[r2SCAN with HSE06 band edges] film of TiNi on 3C-SiC(110) (remark: this method failed its lab check): Schottky barrier height for electrons = 0.48 eV, Schottky barrier height for holes = 1.74 eV
[r2SCAN with HSE06 band edges] film of SrSi on 4H-SiC(000-1) (remark: this method failed its lab check): Schottky barrier height for electrons = 2.75 eV, Schottky barrier height for holes = 0.38 eV
[r2SCAN+rVV10 with HSE06 band edges] Cr(110) on top of rutile-type MgF2(100): Schottky barrier height for electrons = 2.85 eV
[r2SCAN+rVV10 with HSE06 band edges] Cmcm SrSn(010) on F-43m InSb(110) (remark: this method failed a lab check: a barrier's change between two metals on one substrate): Schottky barrier height for electrons = -0.06 eV, Schottky barrier height for holes = 0.15 eV
[r2SCAN+rVV10 with HSE06 band edges] R-3m MoB2(10-14) on P-3m1 SrZn2As2(10-11) (remark: this method failed a lab check: a barrier's change between two metals on one substrate): Schottky barrier height for electrons = 0.63 eV, Schottky barrier height for holes = 0.46 eV
[r2SCAN+rVV10 with HSE06 band edges] Pt3Si(110)/MgTi2O5(110) Schottky contact (remark: this method failed a lab check: a barrier's change between two metals on one substrate): Schottky barrier height for electrons = 1.08 eV, Schottky barrier height for holes = 3.37 eV
[r2SCAN+rVV10 with HSE06 band edges] Fm-3m YH2(110) on P42/mnm TiO2(110) (remark: this method failed a lab check: a barrier's change between two metals on one substrate): Schottky barrier height for electrons = 0.358 eV, Schottky barrier height for holes = 3.02 eV
[r2SCAN+rVV10 with HSE06 band edges] ZrSiTe/single-layer PtSe2 (remark: this method failed a lab check: a barrier's change between two contacts, against spectra): Schottky barrier height for electrons = 0.941 eV, Schottky barrier height for holes = 0.80 eV
[r2SCAN+rVV10 with HSE06 band edges] TaN(11-20) [P-6m2]/Bi2TeO5(100) Schottky contact (remark: this method failed a lab check: a barrier's change between two metals on one substrate): Schottky barrier height for electrons = 1.75 eV, Schottky barrier height for holes = 1.34 eV
[r2SCAN+rVV10 with HSE06 band edges] ZrNi3(0001)/RbNdSe2(0001) Schottky contact (remark: this method failed a lab check: a barrier's change between two metals on one substrate; 4f levels left out): Schottky barrier height for electrons = 2.44 eV, Schottky barrier height for holes = 0.07 eV
[r2SCAN with hybrid band edges] amorphous Ba0.7Nb0.3O1.45 on GaN (remark: a learned potential made the glass; this method failed a lab check: barrier for electrons): conduction band offset (insulator minus the semiconductor) = 1.634 eV
[r2SCAN+rVV10 with HSE06 band edges] Zn(0001) on top of Sr-terminated orthorhombic perovskite-type SrZrO3(101): Schottky barrier height for electrons = 1.73 eV
[r2SCAN with HSE06 band edges] film of TaSi2 on Si(111), with Ga segregated at the interface (remark: this method failed its lab check): Schottky barrier height for electrons = 0.56 eV, Schottky barrier height for holes = 0.56 eV
[r2SCAN with HSE06 band edges] film of Ti3SiC2 on BeTe(110) (remark: this method failed a lab check: a barrier's change between two contacts on one III–V crystal; this method failed a lab check: a barrier's change between two nitrides or other such compounds on Si or Ge): Schottky barrier height for electrons = 1.70 eV, Schottky barrier height for holes = 0.705 eV
[r2SCAN+rVV10 with HSE06 band edges] Im-3m Ta(111) on P21/m In6S7(001) (remark: this method failed a lab check: a barrier's change between two metals on one substrate): Schottky barrier height for electrons = -0.04 eV, Schottky barrier height for holes = 0.74 eV
[r2SCAN with HSE06 band edges] Ba on ZnS(110) (remark: this method failed a lab check: a barrier's change between two contacts on one III–V crystal; this method failed a lab check: a barrier's change between two nitrides or other such compounds on Si or Ge): Schottky barrier height for electrons = 1.10 eV, Schottky barrier height for holes = 2.26 eV
[r2SCAN+rVV10 with HSE06 band edges] Cu(111) on Si3N4(0001) (β-silicon nitride structure): Schottky barrier height for electrons = 3.94 eV
[r2SCAN+rVV10 with HSE06 band edges] Pd4Se(100)/InGaP2(100) [zincblende (110)] Schottky contact (remark: this method failed a lab check: a barrier's change between two metals on one substrate): Schottky barrier height for electrons = 0.93 eV, Schottky barrier height for holes = 0.85 eV
[r2SCAN with hybrid band edges] amorphous Si0.7Ge0.3O2 on GaN (remark: a learned potential made the glass; this method failed a lab check: barrier for electrons): conduction band offset (insulator minus the semiconductor) = 2.22 eV
[r2SCAN+rVV10 with HSE06 band edges] Im-3m Fe(110) on P41212 SiO2(100) (remark: this method failed a lab check: a barrier's change between two metals on one substrate): Schottky barrier height for electrons = 3.32 eV, Schottky barrier height for holes = 4.24 eV
[r2SCAN+rVV10 with HSE06 band edges] Tl(0001) on Al-ended LiAlO2(101) (γ-LiAlO2 structure): Schottky barrier height for electrons = 2.77 eV
[r2SCAN+rVV10 with HSE06 band edges] Pd(001) on top of spinel-type MgAl2O4(001): Schottky barrier height for electrons = 3.80 eV
[r2SCAN+rVV10 with HSE06 band edges] ScSb(100)/MnS(100) Schottky contact (remark: this method failed a lab check: a barrier's change between two metals on one substrate): Schottky barrier height for electrons = 1.54 eV, Schottky barrier height for holes = 1.28 eV
[r2SCAN with HSE06 band edges] film of WB2 on InGaAs2(001) (remark: this method failed its lab check): Schottky barrier height for electrons = -0.31 eV, Schottky barrier height for holes = 0.83 eV
[r2SCAN+rVV10 with HSE06 band edges] Ti(0001)/SiO2(101) [I-42d] Schottky contact (remark: this method failed a lab check: a barrier's change between two metals on one substrate): Schottky barrier height for electrons = 2.54 eV, Schottky barrier height for holes = 5.28 eV; vs observed: Ti on SiO2 (amorphous): Schottky barrier for electrons 2.7 eV (film, metal-SiO2-Si(100) tunnel diodes, oxide 2-4 nm, mean value, C-V curves)
[HSE06 hybrid DFT] interface of Au(001) on β-Ga2O3(100) (remark: an idealized interface; the same calculation in r2SCAN failed its lab check on Si and Ge): n-type Schottky barrier height = 0.49 eV, Schottky barrier height to p-type material, φ_Bp = 3.69 eV
[r2SCAN meta-GGA] interfacial tin impurity on silicon lattice sites, TiSi(001) on Si(111), 1.95×10¹⁴ cm⁻² (remark: an idealized interface; this method failed its lab check): n-type Schottky barrier height = 0.19 eV, Schottky barrier height to p-type material, φ_Bp = 0.58 eV
[r2SCAN with HSE06 band edges] film of Re on InP(110) (remark: this method failed a lab check: a barrier's change between two contacts on one III–V crystal; this method failed a lab check: a barrier's change between two nitrides or other such compounds on Si or Ge): Schottky barrier height for electrons = 0.21 eV, Schottky barrier height for holes = 1.12 eV
[r2SCAN+rVV10 with HSE06 band edges] Fm-3m ThSe(100) on F-43m BP(110) (remark: this method failed a lab check: a barrier's change between two metals on one substrate): Schottky barrier height for electrons = 1.39 eV, Schottky barrier height for holes = 0.564 eV
[r2SCAN with HSE06 band edges] film of Er3Si5 on Si(001), with Hf segregated at the interface (remark: this method failed its lab check; 4f levels left out): Schottky barrier height for electrons = 0.17 eV, Schottky barrier height for holes = 0.95 eV
[r2SCAN with hybrid band edges] a-Ta0.7Ca0.3O1.49N0.37 in contact with GaN (remark: a learned potential made the glass; this method failed a lab check: barrier for electrons): conduction band offset (insulator minus the semiconductor) = 0.973 eV
[r2SCAN with HSE06 band edges] film of Eu on InP(001) (remark: this method failed a lab check: a barrier's change between two contacts on one III–V crystal; this method failed a lab check: a barrier's change between two nitrides or other such compounds on Si or Ge): Schottky barrier height for electrons = -0.0511 eV, Schottky barrier height for holes = 1.39 eV